Simulation summary

## Ba2Be2HfO6 (space group R-3m)
HSE06 results
total magnetic moment: 0.00 μB per formula unit

## FeAl (space group Pm-3m)
LDA+SOC results
remark: other calculations of this phase find no net moment
total magnetic moment: 0.69 μB per formula unit

## VSnS4 (space group Cmmm)
PBEsol results
remark: another spin order may be lower
total magnetic moment: 1.04 μB per formula unit

## PdAg2Te (space group Cmcm)
r2SCAN results
total magnetic moment: 0.00 μB per formula unit

## RuI3 (space group P-31m)
LDA results
total magnetic moment: 0.00 μB per formula unit

## Cr2Ni3Pt3 (space group Fmmm)
LDA results
remark: another spin order may be lower
total magnetic moment: 4.56 μB per formula unit

## Ca2PbSn(SO4)6 (space group R3)
r2SCANh results
total magnetic moment: 0.00 μB per formula unit

## CaVMn2O7 (space group Pmmn)
PBE+U results
remark: another spin order may be lower
total magnetic moment: 7.00 μB per formula unit

## W9In (space group P4/mmm)
r2SCAN results
total magnetic moment: 0.00 μB per formula unit

## tetragonal AgTmTe2
r2SCAN+rVV10 results
remark: 4f moments left out
total magnetic moment: 0.00 μB per formula unit

## LaY3C2S2 (space group R-3m)
HSE06 results
total magnetic moment: 0.00 μB per formula unit

## K2AuOH (space group P21/m)
r2SCAN results
total magnetic moment: 0.00 μB per formula unit

## YFe2S3 (space group P-3m1)
PBEsol results
remark: not the ground state
total magnetic moment: 6.96 μB per formula unit

## Be6Ga8AlSi6B3N24 (space group P1)
HSE06 results
total magnetic moment: 0.00 μB per formula unit

## AgFeF4 (space group Pmna)
r2SCAN+U results
total magnetic moment: 0.00 μB per formula unit

## Ta21Se4S3 (space group Pmm2)
r2SCAN results
total magnetic moment: 0.00 μB per formula unit

## β-MnB
r2SCAN results
total magnetic moment: 2.1 μB per formula unit

## Hf4TiC5 (space group I4/m)
r2SCAN results
total magnetic moment: 0.00 μB per formula unit

## Lu2Zr3O9 (space group P1)
r2SCAN results
total magnetic moment: 0.00 μB per formula unit

## trirutile NiSb2O6
r2SCAN+U results
total magnetic moment: 0.00 μB per formula unit

## HfCu23Al8 (space group Fm-3m)
r2SCAN results
total magnetic moment: 0.00 μB per formula unit

## eta carbide (Fe2C)
vdW-DF results
total magnetic moment: 3.05 μB per formula unit

## SmPd5Au4 (space group P4/m)
r2SCAN results
remark: 4f moments left out
total magnetic moment: 0.00 μB per formula unit

## TaPd2Pt (space group I4/mmm)
LDA results
total magnetic moment: 0.00 μB per formula unit